Computed values

Task: estimate the r2SCAN result for vacancy-ordered double perovskite caesium hafnium iodide.
Answer: unit cell volume 1643 Å³ and number of formula units Z 4

Q: What does MACE-MPA-0 (machine-learned potential) give for Ba2ZrTiO6 (Pmm2)?
A: The unit cell volume is 145.0 Å³ and the number of formula units Z is 1.

Task: estimate the r2SCAN+rVV10 result for BaSrAl8Te14 (C2).
Answer: volume of the unit cell 1724 Å³ and number of formula units Z 2

Q: What does PBEsol give for Lu8AsP3Sb4 (I4/mmm, No. 139)?
A: The conventional cell volume (32 atoms) is 768.5 Å³ and the volume per atom is 24.02 Å³.

Q: What does r2SCAN+SOC give for AgTlS (Pnma)?
A: The unit-cell volume is 290.6 Å³ and the number of formula units Z is 4.

Task: estimate the r2SCAN+rVV10 result for Na5InTe3 (Pnma, No. 62).
Answer: volume of the unit cell (36 atoms) 1093 Å³

Task: estimate the PBE result for SnGeSi2O8 (P3, No. 143).
Answer: cell volume (12 atoms) 220.1 Å³ and volume per atom 18.34 Å³

Q: What does PET-OMat-S (machine-learned potential) give for In8P5As2Sb (R3m)?
A: The cell volume V (hexagonal axes) is 1363 Å³ and the number of formula units Z is 3.

Q: What does HSE06 give for Ta2V2GeSi (P4mm, No. 99)?
A: The cell volume (6 atoms) is 88.42 Å³ and the volume per atom is 14.74 Å³.

Task: estimate the r2SCAN+D3(BJ) result for Au2HPS4 (P1, No. 1).
Answer: unit cell volume (Z = 1) 169.7 Å³ and volume per atom 21.22 Å³

Task: estimate the PBEsol result for LaIr3GeSi (P-6m2, No. 187).
Answer: unit cell volume (6 atoms) 101.8 Å³

Task: estimate the MACE-MPA-0 (machine-learned potential) result for Cu5Pt3Ni2 (P2/m, No. 10).
Answer: cell volume V (10 atoms) 130.1 Å³

Task: estimate the PET-OMAD-S+D3(BJ) (machine-learned potential) result for monoclinic hafnium dioxide.
Answer: cell volume 133.0 Å³ and number of atoms in the cell 12

Q: What does mBEEF give for RuRh2Pt (I-4m2, No. 119)?
A: The unit cell volume is 109.2 Å³, the number of formula units Z is 2 and the volume per atom is 13.65 Å³.

Q: What does SevenNet-l3i5 (machine-learned potential) give for CaSrCuO3 (Imm2, No. 44)?
A: The unit cell volume (Z = 2) is 166.6 Å³ and the volume per atom is 13.89 Å³.

Task: estimate the r2SCAN+rVV10 result for Ca2Pb3O8 (C2/m).
Answer: unit cell volume (Z = 2) 392.0 Å³

Task: estimate the PBE result for graphite (carbon) (P6_3/mmc, No. 194) (remark: it relaxed far from the starting structure).
Answer: cell volume V (4 atoms) 46.12 Å³ and volume per atom 11.53 Å³

Q: What does MACE-MPA-0 (machine-learned potential) give for La4Au2Zn3Ag3 (Fmm2)?
A: The cell volume (48 atoms) is 1163 Å³.

Task: estimate the MACE-MPA-0 (machine-learned potential) result for B2 cobalt aluminide (Pm-3m, No. 221).
Answer: unit cell volume 23.16 Å³ and number of atoms in the cell 2

Task: estimate the optB88-vdW result for CdSnAs2 (R-3m).
Answer: cell volume V (hexagonal axes, 12 atoms) 292.0 Å³

Task: estimate the r2SCAN+D3(BJ)-ATM result for Ba2MgB2O6 (C2/m, No. 12).
Answer: conventional cell volume 271.1 Å³, number of atoms in the cell 22 and volume per atom 12.32 Å³

Q: What does PET-OMat-S (machine-learned potential) give for Sc4PtAuAg6 (I4mm, No. 107)?
A: The unit cell volume is 449.5 Å³ and the number of formula units Z is 2.

Task: estimate the PET-OMAD-S (machine-learned potential) result for Nb2S5 (I4/mmm, No. 139).
Answer: unit cell volume 472.0 Å³, number of formula units Z 2 and volume per atom 33.71 Å³

Task: estimate the HSE06 result for Mg2CdZnSe4 (Cm, No. 8).
Answer: unit-cell volume (16 atoms) 419.2 Å³